Pb8Tc2O11 [P4/nnc, No. 126]; r2SCAN; unit cell volume: 860.2 Å³; number of atoms in the cell: 42
YOF [P4222, No. 93]; r2SCAN; unit cell volume (Z = 4): 158.2 Å³
Ga2Ti5N3 [R-3m, No. 166]; r2SCAN; unit cell volume (hexagonal axes, 30 atoms): 366.3 Å³
Al4PSb3 [R3m, No. 160]; SevenNet-l3i5 (machine-learned potential); unit cell volume (hexagonal axes): 664.6 Å³; number of formula units Z: 3
Fe5Ni7 [Cmmm, No. 65]; HSE06; unit cell volume (Z = 2): 280.1 Å³
Al2SbAs [P-6m2]; SevenNet-l3i5 (machine-learned potential); unit cell volume: 257.6 Å³; number of formula units Z: 3
anatase-type ZrO2; r2SCAN; unit cell volume: 172.3 Å³; number of atoms in the cell: 12
Cs3NaTe4 [Immm, No. 71]; MACE-MPA-0 (machine-learned potential); unit cell volume: 805.5 Å³; number of atoms in the cell: 16
Ti2Ge3 [C2/m, No. 12]; r2SCAN; unit cell volume: 161.8 Å³; number of formula units Z: 2
Ga3P2As [P63mc, No. 186]; LDA; unit cell volume: 245.1 Å³; number of formula units Z: 2; volume per atom: 20.42 Å³
Tm2NiAs2 [P63/mmc, No. 194]; r2SCAN; unit cell volume: 196.6 Å³; number of formula units Z: 2; volume per atom: 19.66 Å³
LaSeBr [Pnma, No. 62]; PET-MAD-S 1.6 (machine-learned potential); unit cell volume (Z = 4): 335.5 Å³; volume per atom: 27.96 Å³
Cu3In2(PO4)4 [P21/c, No. 14]; r2SCAN+U; unit cell volume (Z = 2): 592.0 Å³
SrN [C2/m, No. 12]; PBEsol; unit cell volume: 331.2 Å³; number of formula units Z: 8
FrKI2 [R-3m]; r2SCAN+rVV10; unit cell volume (hexagonal axes, Z = 3): 608.5 Å³
ZrHfO4 [P21/m, No. 11]; PBEsol; unit cell volume: 137.9 Å³; number of formula units Z: 2; volume per atom: 11.49 Å³